First-principles data

1. LaSc2In2N5 (Imm2): DFT (r2SCAN) (remark: doubtful) harmonic average of the effective mass of holes over crystal directions 0.544 mₑ